tetragonal Cu₃GeS₄ [I4̄2m, tetragonal]
functional: SOGGA
cell volume V: 278.0 Å³
number of formula units Z: 2

orthorhombic Be₂Mg₃Se₄Te [Imm2, orthorhombic]
functional: DFT-r2SCAN
unit-cell volume: 468.0 Å³
number of formula units Z: 2

orthorhombic zinc indium sulfide [Cmc2₁, orthorhombic]
functional: r2SCAN+rVV10
unit cell volume: 664.7 Å³
number of atoms in the cell: 28

tetragonal In₂Sc₄O [I4/mmm, tetragonal]
functional: r2SCAN+D3(BJ)-ATM
unit cell volume: 283.0 Å³
number of formula units Z: 2

Ni2In-type GaPtMn
functional: r2SCAN+D4
unit cell volume: 89.46 Å³
number of formula units Z: 2

trigonal InGa₂N₃ [P3̄m1, trigonal]
functional: DFT-PBE
cell volume V (6 atoms): 65.07 Å³

CoNiSi4 [R-3m]
functional: GFN1-xTB (tight binding)
volume of the unit cell (hexagonal axes): 255.3 Å³
number of formula units Z: 3

tetragonal TiZrHf₂N₄ [I4̄m2, tetragonal]
functional: SevenNet-l3i5 (machine-learned potential)
cell volume (16 atoms): 182.7 Å³

CsVBr3 [P63/mmc]
functional: SevenNet-l3i5 (machine-learned potential)
volume of the unit cell (10 atoms): 343.2 Å³

triclinic MnMgCsSbO₆ [P1̄, triclinic]
functional: DFT-PBEsol
unit cell volume (40 atoms): 600.8 Å³
volume per atom: 15.02 Å³

Mg2PbZnSe4 [I-42m]
functional: DFT-PBEsol
volume of the unit cell (16 atoms): 443.5 Å³
volume per atom: 27.72 Å³

C16H12O2S2 [P21/c]
functional: r2SCAN+rVV10
cell volume V (64 atoms): 644.5 Å³

Hf3TaC4 [Pmmm]
functional: DFT-r2SCAN
unit cell volume (Z = 1): 96.44 Å³

Sc2CuAgO4 [P2/m]
functional: DFT-r2SCAN
unit-cell volume: 106.9 Å³
number of formula units Z: 1

ScBN2 [P4/mmm]
functional: DFT-PBEsol
cell volume: 36.30 Å³
number of atoms in the cell: 4
volume per atom: 9.075 Å³

TiIrCu [Cmcm]
functional: DFT-r2SCAN
unit cell volume (12 atoms): 167.4 Å³

tetragonal Th₂GaN₂ [P4/nmm, tetragonal]
functional: r2SCAN+rVV10
volume of the unit cell: 179.8 Å³
number of atoms in the cell: 10

Sc2AgZn [Pmma]
functional: DFT-r2SCAN
volume of the unit cell: 154.0 Å³
number of formula units Z: 2

NiSi2 [Fm-3m]
functional: GFN1-xTB (tight binding)
unit-cell volume: 179.5 Å³
number of formula units Z: 4

Ga7RhTi8O28 [P1]
functional: DFT-r2SCAN
conventional cell volume (Z = 1): 541.6 Å³
volume per atom: 12.31 Å³

ZrNiSi2 [Cmcm]
functional: DFT-r2SCAN
volume of the conventional unit cell (16 atoms): 232.3 Å³

Ba2PBr [R-3m]
functional: r2SCAN+rVV10
unit cell volume (hexagonal axes): 442.6 Å³
number of formula units Z: 3
volume per atom: 36.88 Å³

triclinic WVO₄ [P1̄, triclinic]
functional: HSEsol
unit cell volume: 124.1 Å³
number of formula units Z: 2

Fe2GeO [Cmmm]
functional: DFT-PBEsol
volume of the unit cell: 91.94 Å³
number of atoms in the cell: 8